Simulation summary

At the r²SCAN level, hexagonal MoS$_{6}$V$_{3}$ [P6$_{3}$22, no. 182] shows an average QTAIM atomic volume of Mo of 13.7 Å3, an average QTAIM atomic volume of V of 9.3 Å3 and an average QTAIM atomic volume of S of 20.1 Å3.

At the r²SCAN level, ZrTiMn11 [Cm] shows an average QTAIM atomic volume of Zr of 16.4 Å3, an average QTAIM atomic volume of Ti of 12.0 Å3 and an average QTAIM atomic volume of Mn of 15.4 Å3.

At the r²SCAN level, LaCu2F8 [C2] shows an average QTAIM atomic volume of La of 18.6 Å3, an average QTAIM atomic volume of Cu of 7.7 Å3 and an average QTAIM atomic volume of F of 13.2 Å3.

According to r2SCAN+rVV10, HgAs2 [P-3m1] has an average QTAIM atomic volume of Hg of 33.0 Å3 and an average QTAIM atomic volume of As of 23.8 Å3.

According to r²SCAN, tetragonal MgMnRu$_{2}$ [P4/mmm, no. 123] has an average QTAIM atomic volume of Mg of 5.2 Å3, an average QTAIM atomic volume of Mn of 9.9 Å3 and an average QTAIM atomic volume of Ru of 20.7 Å3.

According to r²SCAN, tetragonal CaGaSr [I4mm, no. 107] has an average QTAIM atomic volume of Sr of 26.2 Å3, an average QTAIM atomic volume of Ca of 22.2 Å3 and an average QTAIM atomic volume of Ga of 52.5 Å3.

According to r2SCAN+rVV10, trigonal ScSiTe$_{3}$ [P$\bar{3}$1m, no. 162] has an average QTAIM atomic volume of Sc of 12.1 Å3, an average QTAIM atomic volume of Si of 15.9 Å3 and an average QTAIM atomic volume of Te of 41.7 Å3.

According to r²SCAN, Zr6PdZn5 [Immm] has an average QTAIM atomic volume of Zr of 16.5 Å3, an average QTAIM atomic volume of Pd of 23.6 Å3 and an average QTAIM atomic volume of Zn of 19.7 Å3.

According to r²SCAN, cubic CmPt$_{2}$ [Fd$\bar{3}$m, no. 227] has a mean atomic basin volume of curium from Bader analysis of 18.6 Å3 and an average QTAIM atomic volume of Pt of 19.3 Å3.

At the r2SCAN+rVV10 level, orthorhombic Cs$_{2}$Cu$_{2}$Po$_{4}$Ti [C222, no. 21] shows an average QTAIM atomic volume of Cs of 37.8 Å3, an average QTAIM atomic volume of Ti of 12.9 Å3, an average QTAIM atomic volume of Cu of 18.1 Å3 and an average QTAIM atomic volume of Po of 45.4 Å3.

At the r²SCAN level, WNi5Ir4 [P-1] shows an average QTAIM atomic volume of W of 12.3 Å3, an average QTAIM atomic volume of Ni of 10.1 Å3 and an average QTAIM atomic volume of Ir of 15.9 Å3.

At the r2SCAN+rVV10 level, orthorhombic AuGaTe$_{2}$ [Ibam, no. 72] shows an average QTAIM atomic volume of Au of 28.2 Å3, an average QTAIM atomic volume of Ga of 17.0 Å3 and an average QTAIM atomic volume of Te of 34.7 Å3.

At the r2SCAN+rVV10 level, orthorhombic PSr$_{3}$ [Pnma, no. 62] shows an average QTAIM atomic volume of Sr of 31.3 Å3 and an average QTAIM atomic volume of P of 46.1 Å3.

According to r²SCAN, monoclinic Au$_{3}$YZn$_{9}$ [C2/m, no. 12] has an average QTAIM atomic volume of Y of 16.4 Å3, an average QTAIM atomic volume of Au of 21.4 Å3 and an average QTAIM atomic volume of Zn of 14.6 Å3.

According to r2SCAN+U, monoclinic MgO$_{6}$VY$_{2}$ [C2/m, no. 12] has an average QTAIM atomic volume of Y of 12.6 Å3, an average QTAIM atomic volume of Mg of 4.3 Å3, an average QTAIM atomic volume of V of 6.6 Å3 and an average QTAIM atomic volume of O of 12.6 Å3.

According to r²SCAN, monoclinic Ba$_{6}$InSr$_{3}$ [P2$_{1}$/m, no. 11] has an average QTAIM atomic volume of Ba of 53.9 Å3, an average QTAIM atomic volume of Sr of 62.2 Å3 and an average QTAIM atomic volume of In of 63.1 Å3.